Simulation summary

## antiperovskite Mn3AgN [Pm-3m]
r2SCAN + spin-orbit coupling results
orbital moments (spins along a, Ag): 0.022 μB

## Ta2TiGeSi5 [C2]
DFT (PBEsol) results
formation energy: -0.58 eV/atom

## La3CuSnSe7 [P63], Zr on La's site
r2SCAN+rVV10 with HSE06 band edges results
unpaired electrons (charge +1): 0.00
unpaired electrons (charge 0): 1
unpaired electrons (charge -1): 0.00

## Mo$_2$Ir$_3$Pt$_3$ [Pm]
OFR2 results
volume: 14.7 Å³/atom

## AgCuHgSiSe$_4$ [I-4]
HSE06 hybrid DFT results
calculated least direct gap: 0.85 eV
calculated band gap with spin-orbit coupling: 0.78 eV

## Ti$_2$Ni$_2$GaSb [I-42d], vacancy on the Ti sublattice (V$_\text{Ti}$)
r2SCAN with HSE06 band edges results
remark: further charges may be stable
unpaired electrons (charge 0): 2
unpaired electrons (charge -3): 1

## Pt$_2$Cu$_2$Al [R-3m]
mBEEF results
remark: doubtful: it includes the strain energy of another functional's geometry
formation energy: -0.16 eV/atom

## CdZn$_3$O$_4$ [R3m], -1.6% (11-20) biaxial strain
HSE06 hybrid DFT results
lowest optical phonon at the zone centre (negative if imaginary): 43.86 cm⁻¹

## BaSrIn$_6$ [P-6m2]
r2SCAN meta-GGA results
quadrupole coupling size (Sr): 8.06 MHz
highest NQR line (Sr): 1.34 MHz

## Zr$_2$As [P4/nmm]
HSE06 hybrid DFT results
formation energy: -1.01 eV/atom

## CaTi(PO$_4$)$_2$ [C2/c]
r2SCAN meta-GGA results
electronic permittivity: 3.44
ionic permittivity: 9.77
refractive index: 1.85
birefringence: 0.113
reflectance below the gap: 0.090
electronic polarisability: 15.6 Å³ per formula unit

## FeGaAlRhO$_6$ [P3m1]
r2SCAN+U results
volume: 10.2 Å³/atom